At the r2SCAN shifted to the HSE06 gap level, Ba1 La2 O10 Ti3 [Cmcm] shows a static index of refraction (electronic only) of 2.16, a high-frequency dielectric constant of 4.65, a refractive index n (λ = 589 nm) of 2.22, an optical birefringence (λ → ∞) of 0.028, a Δn(589 nm) of 0.025 and a constringence of 26.

At the r2SCAN shifted to the HSE06 gap level, H6 O6 Rb3 Sc1 [R-3c] shows a static index of refraction (electronic only) of 1.57, a high-frequency dielectric constant of 2.48, a refractive index n (λ = 589 nm) of 1.59, an optical birefringence (λ → ∞) of 0.031, a Δn(589 nm) of 0.031 and a constringence of 52.

At the r2SCAN+rVV10 shifted to the HSE06 gap level, C18H20CdN6O8 [P-1] shows a static index of refraction (electronic only) of 1.81, a high-frequency dielectric constant of 3.27, a refractive index n (λ = 589 nm) of 1.86, an optical birefringence (λ → ∞) of 0.478, a Δn(589 nm) of 0.560 and a constringence of 19.

According to r2SCAN+rVV10 shifted to the HSE06 gap, I2 Np1 O8 [P2_1/c] has a static index of refraction (electronic only) of 1.98, a high-frequency dielectric constant of 3.92, a refractive index n (λ = 589 nm) of 2.02, an optical birefringence (λ → ∞) of 0.159, a Δn(589 nm) of 0.180 and a constringence of 32.

According to r2SCAN+U shifted to the HSE06 gap, maricite-type NaFePO4 has a static index of refraction (electronic only) of 1.68, a high-frequency dielectric constant of 2.81, a refractive index n (λ = 589 nm) of 1.69, an optical birefringence (λ → ∞) of 0.000, a Δn(589 nm) of 0.002 and a constringence of 52. When it is measured, the refractive index is 1.695 (maricite, at 589 nm).

According to r2SCAN+rVV10 shifted to the HSE06 gap, C28H28N2Ni2O14 [P-1] has a static index of refraction (electronic only) of 1.76, a high-frequency dielectric constant of 3.11, a refractive index n (λ = 589 nm) of 1.81, an optical birefringence (λ → ∞) of 0.388, a Δn(589 nm) of 0.443 and a constringence of 21.

At the r2SCAN+U shifted to the HSE06 gap level, BaCaMnF7 [P21/c] shows a static index of refraction (electronic only) of 1.53, a high-frequency dielectric constant of 2.33, a refractive index n (λ = 589 nm) of 1.54, an optical birefringence (λ → ∞) of 0.072, a Δn(589 nm) of 0.077 and a constringence of 67.

According to r2SCAN+U+rVV10 shifted to the HSE06 gap, Br3 Cr1 Fr1 [C2/m] has a static index of refraction (electronic only) of 1.85, a high-frequency dielectric constant of 3.41, a refractive index n (λ = 589 nm) of 1.89, an optical birefringence (λ → ∞) of 0.036, a Δn(589 nm) of 0.038 and a photon energy at which the direct absorption coefficient reaches 1 μm⁻¹ of 2.82 eV.

According to r2SCAN+rVV10 shifted to the HSE06 gap, C4H9O3ReS [P212121] has a static index of refraction (electronic only) of 1.87, a high-frequency dielectric constant of 3.49, a refractive index n (λ = 589 nm) of 1.92, an optical birefringence (λ → ∞) of 0.133, a Δn(589 nm) of 0.163 and a constringence of 21.

At the r2SCAN shifted to the HSE06 gap level, AgCuAsO4 [I-4] shows a static index of refraction (electronic only) of 2.05, a high-frequency dielectric constant of 4.22, a refractive index n (λ = 589 nm) of 2.23, an optical birefringence (λ → ∞) of 0.228, a Δn(589 nm) of 0.356 and a constringence of 5.0.

At the r2SCAN shifted to the HSE06 gap level, Ag1 C2 N2 Na1 [C2/c] shows a static index of refraction (electronic only) of 1.77, a high-frequency dielectric constant of 3.13, a refractive index n (λ = 589 nm) of 1.83, an optical birefringence (λ → ∞) of 0.220, a Δn(589 nm) of 0.195 and a constringence of 17.

According to r2SCAN shifted to the HSE06 gap, Al1 Li2 Na3 O8 Si2 [Cmce] has a static index of refraction (electronic only) of 1.55, a high-frequency dielectric constant of 2.40, a refractive index n (λ = 589 nm) of 1.56, an optical birefringence (λ → ∞) of 0.003, a Δn(589 nm) of 0.004 and a constringence of 67.

According to r2SCAN+rVV10 shifted to the HSE06 gap, O2 Sb2 Sr2 Te3 [C2/m] has a static index of refraction (electronic only) of 3.91, a high-frequency dielectric constant of 15.3, a refractive index n (λ = 589 nm) of 3.99, an optical birefringence (λ → ∞) of 2.048, a Δn(589 nm) of 2.600 and a photon energy at which the direct absorption coefficient reaches 1 μm⁻¹ of 1.07 eV.

According to r2SCAN shifted to the HSE06 gap, SrLaO2(O2) [Cm] has a static index of refraction (electronic only) of 1.96, a high-frequency dielectric constant of 3.83, a refractive index n (λ = 589 nm) of 2.58, an optical birefringence (λ → ∞) of 0.212, a Δn(589 nm) of 0.142 and a photon energy at which the direct absorption coefficient reaches 1 μm⁻¹ of 2.08 eV.

At the r2SCAN+U+rVV10 shifted to the HSE06 gap level, Fe2 I8 Zr1 [C2/m] shows a static index of refraction (electronic only) of 2.23, a high-frequency dielectric constant of 4.98, a refractive index n (λ = 589 nm) of 2.46, an optical birefringence (λ → ∞) of 0.158, a Δn(589 nm) of 0.285 and a photon energy at which the direct absorption coefficient reaches 1 μm⁻¹ of 2.46 eV.

At the r2SCAN+U+rVV10 shifted to the HSE06 gap level, F8 Mo2 O1 [C2/m] shows a static index of refraction (electronic only) of 2.19, a high-frequency dielectric constant of 4.78, an optical birefringence (λ → ∞) of 1.246, a Δn(589 nm) of 0.287, a photon energy at which the direct absorption coefficient reaches 1 μm⁻¹ of 1.75 eV and a calculated absorption onset relative to the band gap of 0.11 eV.

According to r2SCAN+rVV10 shifted to the HSE06 gap, Fr1 Gd1 Te4 [P4/nbm] has a static index of refraction (electronic only) of 3.00, a high-frequency dielectric constant of 8.98, a refractive index n (λ = 589 nm) of 3.83, an optical birefringence (λ → ∞) of 0.808, a Δn(589 nm) of 1.740 and a photon energy at which the direct absorption coefficient reaches 1 μm⁻¹ of 1.73 eV.

At the r2SCAN+rVV10 shifted to the HSE06 gap level, RbKZn2AsP [P3m1] shows a static index of refraction (electronic only) of 2.69, a high-frequency dielectric constant of 7.25, a refractive index n (λ = 589 nm) of 3.11, an optical birefringence (λ → ∞) of 0.726, a Δn(589 nm) of 1.088 and a photon energy at which the direct absorption coefficient reaches 1 μm⁻¹ of 1.33 eV.

At the r2SCAN+rVV10 shifted to the HSE06 gap level, Br6 Na1 Np1 Rb1 [P-31c] shows a static index of refraction (electronic only) of 1.73, a high-frequency dielectric constant of 3.00, a refractive index n (λ = 589 nm) of 1.77, an optical birefringence (λ → ∞) of 0.004, a Δn(589 nm) of 0.005 and a constringence of 23.

According to r2SCAN+U shifted to the HSE06 gap, B1 H5 N1 O9 P2 V1 [P2_1/c] has a static index of refraction (electronic only) of 1.61, a high-frequency dielectric constant of 2.58, a refractive index n (λ = 589 nm) of 1.62, an optical birefringence (λ → ∞) of 0.034, a Δn(589 nm) of 0.039 and a constringence of 59.

According to r2SCAN shifted to the HSE06 gap, Na4Tl3CoO8 [R-3m] has a static index of refraction (electronic only) of 2.17, a high-frequency dielectric constant of 4.70, a refractive index n (λ = 589 nm) of 2.29, an optical birefringence (λ → ∞) of 0.221, a Δn(589 nm) of 0.278 and a photon energy at which the direct absorption coefficient reaches 1 μm⁻¹ of 2.60 eV.

At the r2SCAN+U shifted to the HSE06 gap level, Ca2CoPdO5 [Cmc21] shows a static index of refraction (electronic only) of 2.56, a high-frequency dielectric constant of 6.55, a refractive index n (λ = 589 nm) of 3.00, an optical birefringence (λ → ∞) of 0.375, a Δn(589 nm) of 0.915 and a photon energy at which the direct absorption coefficient reaches 1 μm⁻¹ of 1.90 eV.

According to r2SCAN+rVV10 shifted to the HSE06 gap, Na2 Pa1 Pb3 Se6 [C2/m] has a static index of refraction (electronic only) of 2.66, a high-frequency dielectric constant of 7.05, a refractive index n (λ = 589 nm) of 2.83, an optical birefringence (λ → ∞) of 0.109, a Δn(589 nm) of 0.139 and a photon energy at which the direct absorption coefficient reaches 1 μm⁻¹ of 3.43 eV.

According to r2SCAN+U shifted to the HSE06 gap, Ag1 Bi1 Co2 F8 [Cmmm] has a static index of refraction (electronic only) of 1.66, a high-frequency dielectric constant of 2.76, a refractive index n (λ = 589 nm) of 1.69, an optical birefringence (λ → ∞) of 0.051, a Δn(589 nm) of 0.058 and a constringence of 33.

At the r2SCAN shifted to the HSE06 gap level, PaNF [R-3m] shows a static index of refraction (electronic only) of 4.56, a high-frequency dielectric constant of 20.8, a refractive index n (λ = 589 nm) of 1.37, an optical birefringence (λ → ∞) of 1.570, a Δn(589 nm) of 0.640 and a photon energy at which the direct absorption coefficient reaches 1 μm⁻¹ of 0.65 eV.

At the r2SCAN shifted to the HSE06 gap+SOC level, Cl6 Cs1 La1 Tl2 [R3] shows a static index of refraction (electronic only) of 1.77, a high-frequency dielectric constant of 3.14, a refractive index n (λ = 589 nm) of 1.81, an optical birefringence (λ → ∞) of 0.023, a Δn(589 nm) of 0.026 and a constringence of 29.

At the r2SCAN+rVV10 shifted to the HSE06 gap level, C9H15NO8 [P21] shows a static index of refraction (electronic only) of 1.64, a high-frequency dielectric constant of 2.69, a refractive index n (λ = 589 nm) of 1.67, an optical birefringence (λ → ∞) of 0.036, a Δn(589 nm) of 0.057 and a constringence of 31.

At the r2SCAN shifted to the HSE06 gap level, Ac1 F8 H2 Hg1 [P-1] shows a static index of refraction (electronic only) of 1.73, a high-frequency dielectric constant of 2.98, a refractive index n (λ = 589 nm) of 2.03, an optical birefringence (λ → ∞) of 0.274, a Δn(589 nm) of 0.512 and a photon energy at which the direct absorption coefficient reaches 1 μm⁻¹ of 2.18 eV.

At the r2SCAN+rVV10 shifted to the HSE06 gap level, C28H29ClCuN3O4 [P1] shows a static index of refraction (electronic only) of 1.76, a high-frequency dielectric constant of 3.08, a refractive index n (λ = 589 nm) of 1.80, an optical birefringence (λ → ∞) of 0.138, a Δn(589 nm) of 0.155 and a constringence of 24.

According to r2SCAN shifted to the HSE06 gap, F6 Li1 Pd1 Tl2 [I4/mmm] has a static index of refraction (electronic only) of 1.90, a high-frequency dielectric constant of 3.60, a refractive index n (λ = 589 nm) of 1.98, an optical birefringence (λ → ∞) of 0.049, a Δn(589 nm) of 0.063 and a photon energy at which the direct absorption coefficient reaches 1 μm⁻¹ of 2.42 eV.

According to r2SCAN+rVV10 shifted to the HSE06 gap, C6H8Cl2CuN4 [P-1] has a static index of refraction (electronic only) of 1.75, a high-frequency dielectric constant of 3.06, a refractive index n (λ = 589 nm) of 1.78, an optical birefringence (λ → ∞) of 0.172, a Δn(589 nm) of 0.185 and a constringence of 35.

According to r2SCAN shifted to the HSE06 gap+SOC, BiZrSbO6 [P-31c] has a static index of refraction (electronic only) of 2.17, a high-frequency dielectric constant of 4.71, a refractive index n (λ = 589 nm) of 2.25, an optical birefringence (λ → ∞) of 0.055, a Δn(589 nm) of 0.049 and a constringence of 19.